DFT results

Within HSE06+SOC, an In0.75Ga0.25As/In0.625Ga0.375As heterostructure, coherently strained to (110)-oriented InP is found to have an electron barrier from the first layer into the second of 0.025 eV, a hole barrier from the first layer into the second of 0.055 eV, a calculated first layer's gap of 0.473 eV and a calculated second layer's gap of 0.553 eV.
a CdTe/CdS0.125Te0.875 heterostructure, coherently strained to (001)-oriented CdTe was studied in HSE06+SOC, where its electron barrier from the first layer into the second equals -0.183 eV, its hole barrier from the first layer into the second equals 0.015 eV, its calculated first layer's gap equals 1.266 eV and its calculated second layer's gap equals 1.099 eV.